First-principles data

| compound | symmetry | system | theory | remark | result |
|---|---|---|---|---|---|
| CoRh₂TeO₈ | Cmmm | - | r2SCAN+U | - | average volume per atom 11 Å³/atom |
| SrSnV₂O₈ | C2/c | - | r2SCAN | - | square root of the per-axis mean-square displacement (MSD) of Sr at 0 K 0.045 angstrom; square root of the per-axis mean-square displacement (MSD) of Sn at 0 K 0.033 angstrom; square root of the per-axis mean-square displacement (MSD) of V at 0 K 0.039 angstrom; square root of the per-axis mean-square displacement (MSD) of O at 0 K 0.062 angstrom |
| amorphous Si80P20 oxide | - | - | r2SCAN+rVV10 | a learned potential made the glass | mass density 2.30 g cm⁻³ |
| wurtzite GaN | P6₃mc | Zn_Ga-V_N | HSE06 | - | binding energy of the complex (p-type limit, EF = Ev, isolated defects minus complex) 1.73 eV; binding energy of the complex (EF = Ev + Eg/2, isolated defects minus complex) 1.12 eV; binding energy of the complex (n-type limit, EF = Ec, isolated defects minus complex) 1.01 eV; binding energy of the complex (neutral defects, isolated defects minus complex) 3.87 eV |
| Zr3GaC | Cmcm | - | G0W0 from r2SCAN | - | τe at 2 eV (G₀W₀) 5.4 fs; inelastic mean free path of electrons at 2 eV from one-shot GW 1.87 nm; inelastic mean free path of electrons at 5 eV from one-shot GW 0.4 nm; G0W0 quasiparticle lifetime of holes 2 eV below the Fermi level 3.9 fs; G0W0 hole inelastic mean free path at 2 eV 0.9 nm |
| film of Pm3̄m TiRu (111) on Im3̄m Mo (111), coincidence cell 2 | - | - | r2SCAN+rVV10 | - | W_sep 6.53 J/m^2; closest atomic contact across the interface 2.65 angstrom; contact potential difference V_CPD 0.293 eV |
| Sc₄BiSb₂Te | P2/m | - | r2SCAN+rVV10 | - | average volume per atom 26 Å³/atom |
| KNaWCl₆ | P3̄1c | - | r2SCAN+U+rVV10 | - | saturation magnetic polarisation Js 0.092 T |
| Sr₂UAmO₆ | P2₁/c | - | r2SCAN+U | - | magnetic moment at the U site 0.95 Bohr magnetons; magnetic moment at the Am site 5.36 Bohr magnetons |
| VCoSi | Pnma | neutral Vac_V defect, μ_V at the V-rich limit | r2SCAN | - | unrelaxed defect formation energy 3.45 eV; Δμ_tot 2.8 Bohr magnetons |
| C₃₂H₃₀N₄O₁₀ | P1̄ | - | r2SCAN+rVV10 | - | energy above the hull (EAH) 170 meV/atom; cohesive energy of the solid 5.12 eV/atom; ρ 1.50 g cm⁻³ |
| Rh₅PdIn₆ | Cmmm | - | r2SCAN | - | reflectivity (450 nm) 38 %; reflectivity (550 nm) 46 %; reflectivity (633 nm) 49 %; reflectivity (650 nm) 49 % |
| Ba3MnUS6 | R-3c | - | r2SCAN+rVV10 shifted to the HSE06 gap | - | calculated blueshift of the absorption onset from the bandgap 0.31 eV; threshold energy for direct absorption of 10 per micrometer 2.61 eV; coefficient of direct absorption for 589 nm light 0.00 per μm; ideal solar cell efficiency η (thickness L = 0.5 μm, direct absorption) 13.1 % |
| CuIn₃Sb₂Te₂ | P4̄m2 | at a temperature of 600 K | r2SCAN+rVV10 | - | phonon frequency below which 50% of the heat is carried for a grain size of 100 nm 39 cm^-1; phonon frequency below which 90% of the heat is carried for a grain size of 100 nm 83 cm^-1 |
| C₇H₁₄N₄O₃ | P1̄ | - | r2SCAN+rVV10 | - | me* (2° from [101̄]) 1.1 m₀; me* (5° from [101]) 3.0 m₀; electron effective mass at 2° from the normal to the ac plane 34 m₀ |
| Y₂Pd₄Ga₃Sn | P4̄m2 | - | r2SCAN | - | Y 4d partial density of states at the Fermi level per eV per Y atom 0.84; Pd 4d partial density of states at the Fermi level per eV per Pd atom 0.30; Ga 4s partial density of states at the Fermi level per eV per Ga atom 0.035; Ga 4p partial density of states at the Fermi level per eV per Ga atom 0.49; Sn 5s partial density of states at the Fermi level per eV per Sn atom 0.026; Sn 5p partial density of states at the Fermi level per eV per Sn atom 0.32 |